DFT results

At the GGA-PBEsol level, WNi in P4/mmm, no. 123 shows a cell volume V of 25.93 Å³, a number of formula units Z of 1 and a volume per atom of 12.96 Å³. According to GGA-PBEsol, rock-salt tin antimonide in Fm-3m, no. 225 has a volume of the conventional unit cell of 225.3 Å³ and a number of atoms in the cell of 8. At the optB88-vdW level, BaCa2LaNi in P4/mmm, no. 123 shows a unit cell volume of 176.0 Å³, a number of atoms in the cell of 5 and a volume per atom of 35.21 Å³. According to HSE, HgSbAs in P3m1, no. 156 (remark: doubtful: it relaxed to a cell whose proportions differ from the given one's by over 8%) has a unit cell volume (Z = 1) of 82.17 Å³ and a volume per atom of 27.39 Å³. At the GGA-PBEsol level, LaAs3O9 in C222_1, no. 20 shows a unit cell volume of 808.5 Å³ and a number of atoms in the cell of 52. At the HSE level, Au4GeBi2S in I4/mmm shows a cell volume V (Z = 2) of 343.7 Å³. According to GGA-PBEsol, zinc-blende indium antimonide in F-43m, no. 216 has a conventional cell volume (Z = 4) of 274.4 Å³. According to PET-MAD-S 1.6 (machine-learned potential), LaYPt4Si4 in P4mm, no. 99 has a unit cell volume (Z = 1) of 177.0 Å³. According to GGA-PBEsol, chromium monocarbide in Cmcm, no. 63 has a cell volume V of 63.00 Å³ and a number of formula units Z of 4. According to LDA, germanium in C2/m, no. 12 has a volume of the conventional unit cell of 364.0 Å³ and a number of atoms in the cell of 16. According to MACE-MPA-0+D3(BJ) (machine-learned potential), Hg6SeS5 in P1, no. 1 has a unit-cell volume of 292.3 Å³ and a number of atoms in the cell of 12. At the HSE level, Ruddlesden-Popper Sr3Cr2O7 in I4/mmm, no. 139 shows a conventional cell volume (24 atoms) of 291.4 Å³. According to r2SCAN+U+rVV10, NiSb3O6 in P-1, no. 2 has a volume of the conventional unit cell (40 atoms) of 586.4 Å³. According to GGA-PBE, Li9Co2Al3 in P4/mmm has a unit cell volume of 230.9 Å³ and a number of formula units Z of 1. According to r2SCAN+rVV10, Sr2PbSnS4 in P2/m, no. 10 has a unit cell volume of 212.1 Å³ and a number of atoms in the cell of 8. At the SevenNet-0 (machine-learned potential) level, HfIn in P4/nmm, no. 129 (remark: doubtful: it relaxed to a cell whose proportions differ from the given one's by over 8%) shows a cell volume V of 93.62 Å³ and a number of atoms in the cell of 4. According to GGA-PBE, Sn2Pb3Si3 in R3m, no. 160 has a unit cell volume (hexagonal axes, 24 atoms) of 711.6 Å³. At the OFR2 level, V4MoAl in P4/mmm, no. 123 shows a volume of the unit cell (Z = 1) of 82.46 Å³ and a volume per atom of 13.74 Å³. According to HSE, Ba2CdSeO6 in Fm-3m, no. 225 has a unit cell volume of 543.6 Å³ and a number of atoms in the cell of 40. According to r2SCAN+rVV10, KBi2Cl7 in P1, no. 1 has a cell volume V (Z = 1) of 305.5 Å³. According to PET-MAD-S 1.6 (machine-learned potential), Lu2MoO6 in I-42m, no. 121 has a cell volume V (18 atoms) of 241.9 Å³. At the r²SCAN level, Y2MoO5 in C2/m, no. 12 shows a volume of the unit cell of 423.0 Å³, a number of atoms in the cell of 32 and a volume per atom of 13.22 Å³. According to r²SCAN, LaPd4Pt in Cmmm, no. 65 has a volume of the conventional unit cell (12 atoms) of 221.3 Å³. According to PET-OMAD-S (machine-learned potential), AuAl3 in Fm-3m, no. 225 has a unit cell volume of 267.4 Å³, a number of formula units Z of 4 and a volume per atom of 16.71 Å³.